DFT results

According to r2SCAN+U, La2CoFeO6 (space group R-3) has a cell volume V (hexagonal axes) of 347.4 Å³ and a number of formula units Z of 3. According to GFN1-xTB (tight binding), trigonal Mo2SSe3 (space group P-3m1) (remark: doubtful: it relaxed to a cell whose proportions differ from the given one's by over 8%) has a cell volume V (12 atoms) of 236.3 Å³. At the r2SCAN+rVV10 level, rhombohedral NaPrSe2 (space group R-3m) shows a cell volume V (hexagonal axes, 12 atoms) of 328.0 Å³. According to r²SCAN, tetragonal Pd5AlTe2 (space group I4/mmm) has a cell volume V (16 atoms) of 320.6 Å³. According to LAK, w-BN (space group P63mc) has a cell volume V (Z = 2) of 23.92 Å³ and a volume per atom of 5.980 Å³. At the PBEsol level, orthorhombic Ru2AsTe (space group Pmm2) shows a cell volume V (4 atoms) of 72.51 Å³. According to PBE, monoclinic BeIn2Cl4 (space group P21) has a cell volume V (Z = 2) of 422.7 Å³. According to r2SCAN+rVV10, NbRhP (space group Pnma) has a cell volume V of 169.0 Å³ and a number of formula units Z of 4. According to PBEsol, orthorhombic Au4CuSi (space group Cmmm) has a cell volume V of 186.2 Å³ and a number of formula units Z of 2. According to r2SCAN+rVV10, GdFe(NH2)6 (space group R-3) has a cell volume V (hexagonal axes, 60 atoms) of 480.6 Å³. According to PET-OMat-S (machine-learned potential), monoclinic Sc6Te3S2 (space group C2) has a cell volume V of 519.2 Å³ and a number of formula units Z of 2. According to HISS+SOC, monoclinic CdInSbS (space group Cm) has a cell volume V (Z = 2) of 239.1 Å³. At the EAM (force field) level, cubic Pt3Au (space group Pm-3m) shows a cell volume V (Z = 1) of 64.55 Å³. At the r²SCAN level, orthorhombic HfTiVN3 (space group Imm2) shows a cell volume V of 120.4 Å³, a number of atoms in the cell of 12 and a volume per atom of 10.03 Å³. According to r2SCAN+rVV10, orthorhombic Cs2NiSb2 (space group Cmcm) has a cell volume V of 1444 Å³ and a number of atoms in the cell of 40. At the r2SCAN+rVV10 level, monoclinic BaWC2 (space group Cm) shows a cell volume V (Z = 40) of 3067 Å³.